Calculated properties

compound	symmetry	method	result
orthorhombic TlSr<sub>2</sub>MnO<sub>5</sub>	Ima2, #46	r²SCAN+U	unit cell volume (Z = 4) 500.4 Å³
orthorhombic Mn	Fmmm, #69	GGA-PBE	unit cell volume (4 atoms) 44.96 Å³; volume per atom 11.24 Å³
beryllonite (sodium beryllium phosphate)	-	PBE0	unit cell volume 905.5 Å³; number of atoms in the cell 84
moschelite (HgI)	I4/mmm, #139	r²SCAN+D3(BJ)	unit cell volume 287.1 Å³; number of atoms in the cell 8
zincblende BP	-	r2SCAN meta-GGA	unit cell volume (Z = 4) 93.50 Å³; volume per atom 11.69 Å³
rhombohedral Sc<sub>4</sub>Pt<sub>2</sub>AgGa	R-3m, #166	r2SCAN meta-GGA	unit cell volume (hexagonal axes, 24 atoms) 441.8 Å³
orthorhombic Pt<sub>5</sub>Al<sub>3</sub>	Pbam, #55	PET-OMat-S (machine-learned potential)	unit cell volume (Z = 2) 237.4 Å³; volume per atom 14.84 Å³
orthorhombic ZrO<sub>2</sub>	Pbcn, #60	r2SCAN meta-GGA	unit cell volume 149.3 Å³; number of formula units Z 4
triclinic Hg<sub>3</sub>Ge<sub>3</sub>Si<sub>5</sub>O<sub>17</sub>	P1, #1	r2SCAN meta-GGA	unit cell volume (56 atoms) 1068 Å³
CdIn2Se4	I-42m	PBE+D3(BJ)	unit cell volume (14 atoms) 398.3 Å³
Tl2MnSnBr6	R-3	PET-OMat-S (machine-learned potential)	unit cell volume (hexagonal axes, 30 atoms) 1029 Å³
rhombohedral BiCuO<sub>2</sub>	R-3m, #166	r2SCAN meta-GGA	unit cell volume (hexagonal axes) 206.4 Å³; number of atoms in the cell 12